Mn8 Sc3 W1 in P1 by r2SCAN -> E above hull 84 meV per atom, atomization energy per atom 3.85 eV/atom, total density of states (TDOS) at EF 0.77 per eV per atom, bare Sommerfeld coefficient 21.7 mJ/(mol K²), mass density 6.62 g/cm3, SOC-corrected formation energy -0.023 eV/atom
Hf3Co2RhGa3 in P-62m by r2SCAN -> E above hull 5 meV per atom, atomization energy per atom 5.35 eV/atom, total density of states (TDOS) at EF 0.65 per eV per atom, bare Sommerfeld coefficient 13.68 mJ/(mol K²), mass density 11.41 g/cm3, SOC-corrected formation energy -0.630 eV/atom
Cr4 Rh1 V5 in P4/mmm by r2SCAN -> E above hull 63 meV per atom, atomization energy per atom 4.37 eV/atom, total density of states (TDOS) at EF 0.74 per eV per atom, bare Sommerfeld coefficient 17.4 mJ/(mol K²), mass density 7.31 g/cm3
Li1 Mg1 Pt1 Sn1 in F-43m by r2SCAN -> E above hull 0.0 meV per atom, atomization energy per atom 3.77 eV/atom, total density of states (TDOS) at EF 0.26 per eV per atom, bare Sommerfeld coefficient 2.44 mJ/(mol K²), mass density 8.59 g/cm3, SOC-corrected formation energy -0.694 eV/atom